Computed values

Crystal	Space group	Theory	Remark	Result	measured
BaH2Cl4	Fddd	r2SCAN+rVV10	-	distance to the convex hull 56 meV atom⁻¹; E_coh 3.34 eV per atom; ρ_calc 2.69 g/cm^3	-
DyBr3	C2/m	r2SCAN+rVV10	4f levels left out	distance to the convex hull 0.0 meV atom⁻¹; ρ_calc 4.88 g/cm^3	DyBr3 (FeCl3 type, R-3): density 4.78 g/cm³
Li2TlVSe4	I-42m	r2SCAN+rVV10	-	distance to the convex hull 62 meV atom⁻¹; E_coh 3.56 eV per atom; ρ_calc 4.88 g/cm^3; SOC-corrected formation energy -0.879 eV per atom	-
ordered SrSe0.5S0.5	P4/nmm	r2SCAN+rVV10	-	distance to the convex hull 9 meV atom⁻¹; E_coh 4.85 eV per atom; ρ_calc 4.12 g/cm^3	-
K(NH3)2NH2	C2221	r2SCAN+rVV10	-	distance to the convex hull 0.0 meV atom⁻¹; E_coh 3.24 eV per atom; ρ_calc 1.39 g/cm^3	-
Rb2AcNpSe4	P2/m	r2SCAN+rVV10	-	distance to the convex hull 9 meV atom⁻¹; E_coh 4.59 eV per atom; ρ_calc 5.80 g/cm^3; SOC-corrected formation energy -1.906 eV per atom	-
Tl2HgIn2Cl6	P-1	r2SCAN+rVV10	-	distance to the convex hull 42 meV atom⁻¹; E_coh 2.84 eV per atom; ρ_calc 5.80 g/cm^3; SOC-corrected formation energy -1.104 eV per atom	-
Sr6NiRu2O12	C2/m	r2SCAN+U	-	distance to the convex hull 0.0 meV atom⁻¹; ρ_calc 5.65 g/cm^3	-
Na2NpS3	C2/m	DFT (r2SCAN)	-	distance to the convex hull 0.0 meV atom⁻¹; E_coh 4.31 eV per atom; ρ_calc 4.54 g/cm^3; SOC-corrected formation energy -1.742 eV per atom	-
CsInSiO4	Imm2	DFT (r2SCAN)	-	distance to the convex hull 51 meV atom⁻¹; E_coh 5.10 eV per atom; ρ_calc 4.32 g/cm^3	-
Mn2VO4(OH)	Pnma	r2SCAN+U	-	distance to the convex hull 2 meV atom⁻¹; ρ_calc 3.86 g/cm^3	-
Cu(BF4)F	P4/n	DFT (r2SCAN)	-	distance to the convex hull 13 meV atom⁻¹; E_coh 4.59 eV per atom; ρ_calc 3.73 g/cm^3	-